Computed values

According to r2SCAN + SOC, holes in CaSn2O5 (Cmcm) has a highest power factor over relaxation time (300 K) of 15 ×10¹⁰ W/(m K² s).
At the HSE06 + SOC level, free holes in α-NaVO3 (remark: The holes are so heavy that they may hop rather than move in bands, which the calculation assumes) shows a highest power factor over relaxation time (300 K) of 12 ×10¹⁰ W/(m K² s), a highest power factor over relaxation time (600 K) of 15 ×10¹⁰ W/(m K² s) and a highest power factor over relaxation time (900 K) of 15 ×10¹⁰ W/(m K² s).
According to r2SCAN + SOC, n-type carriers in tetragonal BaTe2 (I4/mcm) (remark: The undoped crystal's own electrons and holes change the coefficient by 10 μV/K or more up to 10¹⁸ per cm³ at 600 K and up to 10¹⁹ at 900 K, and the second set's often at heavier doping and lower temperature too. Those values hang on the gap, and on giving electrons and holes the same relaxation time. r2SCAN usually makes a gap too narrow. HSE06 gives these bands a gap of 1.06 eV) has a highest power factor over relaxation time (300 K) of 30 ×10¹⁰ W/(m K² s), a highest power factor over relaxation time (600 K) of 79 ×10¹⁰ W/(m K² s) and a highest power factor over relaxation time (900 K) of 110 ×10¹⁰ W/(m K² s).
According to HSE06 + SOC, free holes in monoclinic Ag2In2SiS6 (Cc) has a highest power factor over relaxation time (300 K) of 7.1 ×10¹⁰ W/(m K² s), a highest power factor over relaxation time (600 K) of 17 ×10¹⁰ W/(m K² s) and a highest power factor over relaxation time (900 K) of 23 ×10¹⁰ W/(m K² s).
According to r2SCAN + SOC, free holes in tetragonal Zr3Pt4Sb4 (I-42m) (remark: The undoped crystal's own electrons and holes change the coefficient by 10 μV/K or more up to 10¹⁸ per cm³ at 900 K, and the second set's often at heavier doping and lower temperature too. Those values hang on the gap, and on giving electrons and holes the same relaxation time. HSE06 gives these bands a gap of 1.31 eV) has a highest power factor over relaxation time (300 K) of 15 ×10¹⁰ W/(m K² s), a highest power factor over relaxation time (600 K) of 33 ×10¹⁰ W/(m K² s) and a highest power factor over relaxation time (900 K) of 45 ×10¹⁰ W/(m K² s).
According to HSE06 + SOC, electrons in antiperovskite Sr3PbO (Pm-3m) has a highest power factor over relaxation time (with a coefficient of at least 100 microvolt per K, 900 K) of 21 ×10¹⁰ W/(m K² s).
According to r2SCAN + SOC, free holes in Dion–Jacobson CsBa2Nb3O10 has a highest power factor over relaxation time (300 K) of 8.7 ×10¹⁰ W/(m K² s), a highest power factor over relaxation time (600 K) of 25 ×10¹⁰ W/(m K² s) and a highest power factor over relaxation time (900 K) of 37 ×10¹⁰ W/(m K² s).
According to r2SCAN + SOC, holes in half-Heusler ZrNiGe (F-43m) (remark: The undoped crystal's own electrons and holes change the coefficient by 10 μV/K or more up to 10¹⁸ per cm³ at 600 K and up to 10¹⁹ at 900 K, and the second set's often at heavier doping and lower temperature too. Those values, of which some even have their sign reversed, hang on the gap, and on giving electrons and holes the same relaxation time. HSE06 gives these bands a gap of 0.82 eV) has a highest power factor over relaxation time (300 K) of 21 ×10¹⁰ W/(m K² s), a highest power factor over relaxation time (600 K) of 53 ×10¹⁰ W/(m K² s) and a highest power factor over relaxation time (900 K) of 90 ×10¹⁰ W/(m K² s).
At the HSE06 + SOC level, free holes in o-MgB12C2 shows a highest power factor over relaxation time (with a coefficient of at least 100 microvolt per K, 300 K) of 18 ×10¹⁰ W/(m K² s).
According to HSE06 + SOC, electrons in Mg2ZnMoO6 (R3) has a highest power factor over relaxation time (300 K) of 30 ×10¹⁰ W/(m K² s), a highest power factor over relaxation time (600 K) of 33 ×10¹⁰ W/(m K² s) and a highest power factor over relaxation time (900 K) of 28 ×10¹⁰ W/(m K² s).
According to r2SCAN + SOC, n-type carriers in orthorhombic BaZrF6 (Cmme) (remark: The electrons are so heavy that they may hop rather than move in bands, which the calculation assumes) has a highest power factor over relaxation time (300 K) of 7.9 ×10¹⁰ W/(m K² s), a highest power factor over relaxation time (600 K) of 9.4 ×10¹⁰ W/(m K² s) and a highest power factor over relaxation time (900 K) of 9.8 ×10¹⁰ W/(m K² s).
At the HSE06 + SOC level, free holes in rhombohedral ordered Mg0.5Zn0.5Se0.5S0.5 (R3m) shows a highest power factor over relaxation time (with a coefficient of at least 100 microvolt per K, 600 K) of 16 ×10¹⁰ W/(m K² s).
At the HSE level, n-type carriers in hexagonal DyCuSn (P63/mmc) shows a highest power factor over relaxation time (300 K) of 0.21 ×10¹⁰ W/(m K² s), a highest power factor over relaxation time (600 K) of 1.0 ×10¹⁰ W/(m K² s) and a highest power factor over relaxation time (900 K) of 2.8 ×10¹⁰ W/(m K² s).
At the r2SCAN + SOC level, n-type carriers in rhombohedral BaB2O4 (R-3c) shows a highest power factor over relaxation time (300 K) of 3.3 ×10¹⁰ W/(m K² s), a highest power factor over relaxation time (600 K) of 9.3 ×10¹⁰ W/(m K² s) and a highest power factor over relaxation time (900 K) of 15 ×10¹⁰ W/(m K² s).
At the r2SCAN + SOC level, n-type carriers in tetragonal Ga4SnSb2Se (I-42m) (remark: The undoped crystal's own electrons and holes change the coefficient by 10 μV/K or more up to 10¹⁸ per cm³ at 600 K and up to 10¹⁹ at 900 K, and the second set's often at heavier doping and lower temperature too. Those values hang on the gap, and on giving electrons and holes the same relaxation time. r2SCAN usually makes a gap too narrow. HSE06 gives these bands a gap of 0.59 eV) shows a highest power factor over relaxation time (300 K) of 4.2 ×10¹⁰ W/(m K² s), a highest power factor over relaxation time (600 K) of 16 ×10¹⁰ W/(m K² s) and a highest power factor over relaxation time (900 K) of 34 ×10¹⁰ W/(m K² s).
According to HSE06 + SOC, free holes in tetragonal Y2MoSiO8 (I-4) (remark: The holes are so heavy that they may hop rather than move in bands, which the calculation assumes) has a highest power factor over relaxation time (300 K) of 21 ×10¹⁰ W/(m K² s), a highest power factor over relaxation time (600 K) of 21 ×10¹⁰ W/(m K² s) and a highest power factor over relaxation time (900 K) of 21 ×10¹⁰ W/(m K² s).
At the HSE06 + SOC level, free holes in orthorhombic SrAl2S4 (Fddd) shows a highest power factor over relaxation time (300 K) of 13 ×10¹⁰ W/(m K² s), a highest power factor over relaxation time (600 K) of 18 ×10¹⁰ W/(m K² s) and a highest power factor over relaxation time (900 K) of 18 ×10¹⁰ W/(m K² s).
At the r2SCAN + SOC level, n-type carriers in rhombohedral Na2Sn(OH)6 (R-3) shows a highest power factor over relaxation time (300 K) of 2.8 ×10¹⁰ W/(m K² s), a highest power factor over relaxation time (600 K) of 7.8 ×10¹⁰ W/(m K² s) and a highest power factor over relaxation time (900 K) of 14 ×10¹⁰ W/(m K² s).
According to HSE06 + SOC, holes in TaMnCoAl (F-43m) has a highest power factor over relaxation time (with a coefficient of at least 100 microvolt per K, 300 K) of 10 ×10¹⁰ W/(m K² s).
At the r2SCAN + SOC level, holes in K2PdAs2 (Cmcm) (remark: The undoped crystal's own electrons and holes change the coefficient by 10 μV/K or more up to 10¹⁸ per cm³ at 600 K and up to 10¹⁹ at 900 K, and the second set's often at heavier doping and lower temperature too. Those values hang on the gap, and on giving electrons and holes the same relaxation time. r2SCAN usually makes a gap too narrow. HSE06 gives these bands a gap of 1.53 eV) shows a highest power factor over relaxation time (300 K) of 24 ×10¹⁰ W/(m K² s), a highest power factor over relaxation time (600 K) of 34 ×10¹⁰ W/(m K² s) and a highest power factor over relaxation time (900 K) of 40 ×10¹⁰ W/(m K² s).
According to HSE06 + SOC, n-type carriers in tetragonal AgCd2GaO4 (I-42m) has a highest power factor over relaxation time (300 K) of 1.9 ×10¹⁰ W/(m K² s), a highest power factor over relaxation time (600 K) of 5.3 ×10¹⁰ W/(m K² s) and a highest power factor over relaxation time (900 K) of 9.4 ×10¹⁰ W/(m K² s).
At the r2SCAN + SOC level, free holes in tetragonal Y2Cu2O2TeSe (P4mm) shows a highest power factor over relaxation time (with a coefficient of at least 100 microvolt per K, 300 K) of 20 ×10¹⁰ W/(m K² s).
At the r2SCAN + SOC level, n-type carriers in tetragonal CaZnAsF (P4/nmm) shows a highest power factor over relaxation time (300 K) of 6.4 ×10¹⁰ W/(m K² s), a highest power factor over relaxation time (600 K) of 24 ×10¹⁰ W/(m K² s) and a highest power factor over relaxation time (900 K) of 53 ×10¹⁰ W/(m K² s).
According to r2SCAN + SOC, electrons in ZnBeSi2N4 (I-4) has a highest power factor over relaxation time (300 K) of 4.0 ×10¹⁰ W/(m K² s), a highest power factor over relaxation time (600 K) of 15 ×10¹⁰ W/(m K² s) and a highest power factor over relaxation time (900 K) of 31 ×10¹⁰ W/(m K² s).
At the r2SCAN + SOC level, electrons in SrGaF5 (C2/c) shows a highest power factor over relaxation time (300 K) of 3.2 ×10¹⁰ W/(m K² s), a highest power factor over relaxation time (600 K) of 8.8 ×10¹⁰ W/(m K² s) and a highest power factor over relaxation time (900 K) of 16 ×10¹⁰ W/(m K² s).
At the r2SCAN + SOC level, n-type carriers in orthorhombic SnB4O7 (Pmn21) shows a highest power factor over relaxation time (300 K) of 3.3 ×10¹⁰ W/(m K² s), a highest power factor over relaxation time (600 K) of 9.4 ×10¹⁰ W/(m K² s) and a highest power factor over relaxation time (900 K) of 15 ×10¹⁰ W/(m K² s).
According to HSE06 + SOC, electrons in Na6WP4 (P63mc) has a highest power factor over relaxation time (300 K) of 10 ×10¹⁰ W/(m K² s), a highest power factor over relaxation time (600 K) of 18 ×10¹⁰ W/(m K² s) and a highest power factor over relaxation time (900 K) of 21 ×10¹⁰ W/(m K² s).
According to HSE06 + SOC, electrons in Cu2ZrTeSe2 (C2/m) has a highest power factor over relaxation time (300 K) of 5.3 ×10¹⁰ W/(m K² s), a highest power factor over relaxation time (600 K) of 14 ×10¹⁰ W/(m K² s) and a highest power factor over relaxation time (900 K) of 21 ×10¹⁰ W/(m K² s).
At the HSE06 + SOC level, free holes in hexagonal LiBaAs (P-6m2) shows a highest power factor over relaxation time (300 K) of 7.5 ×10¹⁰ W/(m K² s), a highest power factor over relaxation time (600 K) of 22 ×10¹⁰ W/(m K² s) and a highest power factor over relaxation time (900 K) of 39 ×10¹⁰ W/(m K² s).
According to HSE06 + SOC, n-type carriers in rhombohedral LiTi2(PO4)3 (remark: The electrons are so heavy that they may hop rather than move in bands, which the calculation assumes) has a highest power factor over relaxation time (300 K) of 5.0 ×10¹⁰ W/(m K² s), a highest power factor over relaxation time (600 K) of 6.9 ×10¹⁰ W/(m K² s) and a highest power factor over relaxation time (900 K) of 7.9 ×10¹⁰ W/(m K² s).
According to HSE, free holes in NaCl-type TbBi has a highest power factor over relaxation time (300 K) of 0.17 ×10¹⁰ W/(m K² s), a highest power factor over relaxation time (600 K) of 0.79 ×10¹⁰ W/(m K² s) and a highest power factor over relaxation time (900 K) of 1.8 ×10¹⁰ W/(m K² s).
At the HSE06 + SOC level, n-type carriers in defect chalcopyrite ZnGa2S4 (I-4) shows a highest power factor over relaxation time (with a coefficient of at least 100 microvolt per K, 300 K) of 2.0 ×10¹⁰ W/(m K² s), a highest power factor over relaxation time (with a coefficient of at least 100 microvolt per K, 600 K) of 5.5 ×10¹⁰ W/(m K² s) and a highest power factor over relaxation time (with a coefficient of at least 100 microvolt per K, 900 K) of 14 ×10¹⁰ W/(m K² s).